Calculated properties

## bismuth-II
SevenNet-l3i5 (machine-learned potential) results
conventional cell volume (4 atoms): 136.5 Å³

## InHgCuTe3 (space group Cm)
r2SCAN results
conventional cell volume (12 atoms): 383.6 Å³

## Ga2InSc6Al3N12 (space group P-1)
PET-OMat-S (machine-learned potential) results
conventional cell volume: 254.9 Å³
number of formula units Z: 1
volume per atom: 10.62 Å³

## CuKCsBrCl6 (space group P42/mmc)
PBEsol results
conventional cell volume: 567.7 Å³
number of formula units Z: 2